DFT results

crystal & space group & method & remark & result \\
\hline
KPbAsF$_6$ & P3, trigonal & r2SCAN+rVV10 & - & energy above hull 52 meV/atom; cohesive energy 3.93 eV/atom; density 5.21 g/cm³; formation energy with spin-orbit coupling -2.510 eV/atom \\
Tl$_2$LaHoS$_4$ & P2/m, monoclinic & r2SCAN+rVV10 & 4f levels left out & energy above hull 20 meV/atom; density 6.44 g/cm³; formation energy with spin-orbit coupling -1.691 eV/atom \\
SrGa$_2$I$_4$ & C2/m, monoclinic & r2SCAN+rVV10 & - & energy above hull 116 meV/atom; cohesive energy 2.92 eV/atom; density 4.32 g/cm³; formation energy with spin-orbit coupling -0.930 eV/atom \\
ordered Cs$_{0.5}$Li$_{0.5}$PbBr$_3$ & R3, rhombohedral & r2SCAN+rVV10 & - & energy above hull 85 meV/atom; cohesive energy 3.09 eV/atom; density 4.86 g/cm³; formation energy with spin-orbit coupling -1.282 eV/atom \\
HgP2H4 & Cc & DFT-r2SCAN & - & energy above hull 46 meV/atom; cohesive energy 2.35 eV/atom; density 3.42 g/cm³; formation energy with spin-orbit coupling 0.031 eV/atom \\
AgCuVO$_4$ & I$\bar{4}$, tetragonal & r2SCAN+U & - & energy above hull 62 meV/atom; density 4.87 g/cm³ \\
NaNpO$_4$ & Cmmm, orthorhombic & DFT-r2SCAN & - & energy above hull 68 meV/atom; cohesive energy 5.34 eV/atom; density 6.30 g/cm³; formation energy with spin-orbit coupling -2.587 eV/atom \\
BaLaAgS$_3$ & C2/m, monoclinic & r2SCAN+rVV10 & - & energy above hull 37 meV/atom; cohesive energy 5.06 eV/atom; density 5.06 g/cm³ \\
Rb$_4$AuBr$_3$ & Cmmm, orthorhombic & r2SCAN+rVV10 & - & energy above hull 33 meV/atom; cohesive energy 2.97 eV/atom; density 4.02 g/cm³; formation energy with spin-orbit coupling -1.501 eV/atom \\
Ac$_2$CuSbS$_5$ & Cmc2$_1$, orthorhombic & DFT-r2SCAN & - & energy above hull 22 meV/atom; cohesive energy 4.67 eV/atom; density 6.21 g/cm³; formation energy with spin-orbit coupling -1.524 eV/atom \\
Rb3K3CdBr8 & R-3m & r2SCAN+rVV10 & - & energy above hull 32 meV/atom; cohesive energy 3.01 eV/atom; density 3.23 g/cm³ \\
TiNbO$_4$ & Cm, monoclinic & r2SCAN+U & - & energy above hull 24 meV/atom; density 5.05 g/cm³ \\